Calculations on amorphous Ta58Pb36Nb6 oxide with r2SCAN+rVV10 (remark: a learned potential made the glass) yield an electronic contribution to the dielectric constant of 4.49 and an ε(0) of 22.1.